With rev-vdW-DF2, we obtain for SiPSe₃ in C2/m, monoclinic a cell volume V of 463.6 Å³ and a number of formula units Z of 4.
With DFT-PBEsol, we obtain for Ta₂MoB₄ in Immm, orthorhombic a cell volume V (Z = 2) of 140.1 Å³.